DFT results

Within rVV10, HfZrTiSe6 (P312) is found to have a volume of the unit cell (9 atoms) of 223.2 Å³.
YScIrZn (F-43m) was studied in r²SCAN, where its cell volume (16 atoms) equals 307.1 Å³ and its volume per atom equals 19.20 Å³.
Within r2SCAN0, ICl (P21/c) is found to have a cell volume (16 atoms) of 600.3 Å³.
Within r²SCAN, KTh2V3O12 (I41/a) is found to have a unit cell volume of 959.8 Å³, a number of atoms in the cell of 72 and a volume per atom of 13.33 Å³.
Within PBE, Mg4Sb2O9 (P-3c1) is found to have a unit cell volume of 335.4 Å³, a number of formula units Z of 2 and a volume per atom of 11.18 Å³.
Ca2Ti2O5 (Pmmm) was studied in r²SCAN, where its unit cell volume equals 113.6 Å³ and its number of atoms in the cell equals 9.
Mg3ZrNi8 (P3m1) was studied in r²SCAN, where its volume of the unit cell equals 155.8 Å³, its number of atoms in the cell equals 12 and its volume per atom equals 12.98 Å³.
Within r²SCAN, SrTcO3 (Pm-3m) is found to have a volume of the unit cell (Z = 1) of 62.15 Å³.
GaAlN2 (Pmn21) was studied in PBEsol, where its conventional cell volume equals 87.33 Å³ and its number of atoms in the cell equals 8.
Within r²SCAN, NiRuAl2 (P4/mmm) is found to have a unit cell volume of 50.00 Å³ and a number of atoms in the cell of 4.
Within PET-MAD-S 1.6 (machine-learned potential), In4GaN5 (R3m) is found to have a cell volume V (hexagonal axes) of 442.5 Å³ and a number of formula units Z of 3.
WMoPt4 (P4/mmm) was studied in PBEsol, where its conventional cell volume equals 90.18 Å³ and its number of formula units Z equals 1.
Within PBEsol, Li2SiF6 (P321) is found to have a cell volume V of 266.6 Å³, a number of atoms in the cell of 27 and a volume per atom of 9.874 Å³.
CaLaZnGe (F-43m) was studied in r²SCAN, where its volume of the conventional unit cell (Z = 4) equals 401.6 Å³.
NiCuSn8 (C222) was studied in r²SCAN, where its unit cell volume (Z = 2) equals 465.7 Å³.
FePt (R-3m) was studied in MACE-MPA-0 (machine-learned potential), where its cell volume (hexagonal axes) equals 85.17 Å³ and its number of formula units Z equals 3.
Within SevenNet-0 (machine-learned potential), Ca3LaFe4C4 (I4mm) is found to have a volume of the unit cell (24 atoms) of 398.2 Å³.
RuWO4 (I41md) was studied in MACE-MPA-0 (machine-learned potential), where its unit cell volume equals 273.4 Å³, its number of atoms in the cell equals 24 and its volume per atom equals 11.39 Å³.
Cs2AgInBr6 (P4/mmm) was studied in PET-OMat-S (machine-learned potential), where its conventional cell volume (Z = 1) equals 359.9 Å³.
CaSrHf2O6 (P4/mmm) was studied in SevenNet-0 (machine-learned potential), where its unit cell volume equals 140.2 Å³ and its number of formula units Z equals 1.
Within PBEsol, PtCu3Al6 (P3m1) is found to have a cell volume (Z = 1) of 149.5 Å³.
Cs2TiIBr5 (I4mm) was studied in r2SCAN+rVV10, where its volume of the unit cell equals 627.3 Å³ and its number of atoms in the cell equals 18.
Within PET-MAD-S 1.6+D3(BJ) (machine-learned potential), cubic SrTiO3 (Pm-3m) is found to have a volume of the conventional unit cell of 58.99 Å³ and a number of formula units Z of 1.
Within optB88-vdW, LaPtGaO6 (P312) is found to have a unit-cell volume (Z = 1) of 123.5 Å³.
Within HSE06, CsLiAg2Br4 (I222) (remark: doubtful: two programs disagree under PBEsol) is found to have a unit cell volume of 548.0 Å³ and a number of formula units Z of 2.
BaMnOF4 (Fdd2) was studied in PBE+U, where its conventional cell volume (Z = 16) equals 1642 Å³.
Within r²SCAN, Ba2HfOS3 (C2/m) is found to have a volume of the unit cell of 1374 Å³ and a number of formula units Z of 8.
Y3Sc5O4 (C2) was studied in SevenNet-0 (machine-learned potential), where its volume of the unit cell (Z = 2) equals 426.2 Å³.
BaCu2Sn2 (C2/m) was studied in r²SCAN, where its cell volume V (10 atoms) equals 244.7 Å³.
Within PBEsol, CuPO4 (I-4) is found to have a unit cell volume (12 atoms) of 145.0 Å³.
TiSe3 (P21/m) was studied in r2SCAN+rVV10, where its unit cell volume (Z = 2) equals 174.4 Å³.
Ca4Mg3 (R-3) was studied in r²SCAN, where its unit cell volume (hexagonal axes, 42 atoms) equals 1382 Å³.